First-principles data

According to DFT-PBEsol, TaRuPt4 (#216) has a frequency of the lowest Γ-point optical mode (negative values denote imaginary frequencies) of -72.71 cm⁻¹. At the DFT-PBEsol level, Rb4HgP2 (#166) shows a frequency of the lowest Γ-point optical mode (negative values denote imaginary frequencies) of 39.17 cm⁻¹. At the DFT-HSE06 level, K6Cd3O (#12) shows a frequency of the lowest Γ-point optical mode (negative values denote imaginary frequencies) of 13.78 cm⁻¹. According to DFT-HSE06, Pd4Se (#114) has a frequency of the lowest Γ-point optical mode (negative values denote imaginary frequencies) of 65.91 cm⁻¹. At the DFT-PBEsol level, InGa2Al3P6 (P-4m2) (at 0.5 GPa) shows a frequency of the lowest Γ-point optical mode (negative values denote imaginary frequencies) of 59.38 cm⁻¹, an orientation-averaged phonon thermal conductivity at 300 K of 28.47 W/(m K), an in-plane (⊥ c) lattice thermal conductivity at 300 K of 33.48 W/(m K), a phonon thermal conductivity along the c-axis at 300 K of 18.45 W/(m K) and a direction-averaged lattice contribution to the thermal conductivity at 300 K with every element isotopically pure of 28.81 W/(m K). At the r²SCAN+rVV10 level, GeBi2S4 (#166) shows a frequency of the lowest Γ-point optical mode (negative values denote imaginary frequencies) of -52.01 cm⁻¹. According to DFT-PBEsol, BeAg2TiSe4 (I-4) has a frequency of the lowest Γ-point optical mode (negative values denote imaginary frequencies) of 28.91 cm⁻¹, an orientationally averaged electronic relative permittivity ε_r,∞ of 10.43 and a long-wavelength index of refraction (isotropic average) of 3.229. According to SevenNet-0+D3(BJ) (machine-learned potential), LiIn2NbO6 (#146) has a frequency of the lowest Γ-point optical mode (negative values denote imaginary frequencies) of 102.2 cm⁻¹.